First-principles data

Formula & Space group & System & Functional & C_V(298 K) from r2SCAN harmonic phonons [J/(mol K)] & experiment \\
\hline
cubic TaC & - & - & r2SCAN, harmonic, at constant volume & 36.8 & heat capacity 36.72 J/(mol K) (300 K) \\
rhombohedral In3GaO6 & R-3 & - & r2SCAN, harmonic, at constant volume & 196 & - \\
tetragonal CaSnAs & P4/nmm & - & r2SCAN+rVV10, harmonic, at constant volume & 71.7 & - \\
Pr5Si4 & P41212 & - & r2SCAN, harmonic, at constant volume & 212.4 & - \\
B20 NiSi & P213 & - & r2SCAN, harmonic, at constant volume & 44.2 & NiSi (Pnma): heat capacity 10.9 cal/(mol K) (293 K) \\
SrGe2 & I41/amd & - & r2SCAN, harmonic, at constant volume & 72.3 & - \\
orthorhombic TiVP & Pnma & - & r2SCAN+rVV10, harmonic, at constant volume & 62.7 & - \\
Cu3ZnTe4 & I-42m & - & r2SCAN+rVV10, harmonic, at constant volume & 192.0 & - \\
cubic Sc3CBi & Pm-3m & - & r2SCAN, harmonic, at constant volume & 110.0 & - \\
double perovskite Sr2YTaO6 & - & - & r2SCAN, harmonic, at constant volume & 204 & - \\
cubic Sc3HfN4 & Pm-3m & - & r2SCAN, harmonic, at constant volume & 150.4 & - \\
tetragonal In2SnTe & I-42d & - & r2SCAN, harmonic, at constant volume & 97.2 & - \\
6H-perovskite Ba3ZnSb2O9 & - & - & r2SCAN, harmonic, at constant volume & 306 & - \\
orthorhombic ZnTi4N3 & Cmcm & - & r2SCAN, harmonic, at constant volume & 153.6 & - \\
orthorhombic SiSe & Cmc2_1 & - & r2SCAN+rVV10, harmonic, at constant volume & 43.0 & - \\
ZnO & F-43m & - & r2SCAN, harmonic, at constant volume & 39.8 & ZnO (hexagonal, P63mc): heat capacity 40.2 J/(mol K) (single crystal) \\
tetragonal Nb3Si & I-4 & - & r2SCAN, harmonic, at constant volume & 90.4 & - \\
monoclinic Ba2LaAuO4(O2) & Pc & - & r2SCAN, harmonic, at constant volume & 211 & - \\
MgMoN2 & P63/mmc & - & r2SCAN, harmonic, at constant volume & 67.2 & - \\
Heusler Pd2HfAl & Fm-3m & - & r2SCAN, harmonic, at constant volume & 95.6 & - \\
orthorhombic MgSnO2F2 & Pmma & element: Sn & r2SCAN, harmonic, at constant volume & 116.4 & - \\
cubic ScZrPd6 & Fm-3m & - & r2SCAN, harmonic, at constant volume & 191.2 & - \\
cubic LiIr2Si & Fm-3m & - & r2SCAN, harmonic, at constant volume & 83.2 & - \\
tetragonal Na3MgP & P4/nmm & - & r2SCAN, harmonic, at constant volume & 117.5 & - \\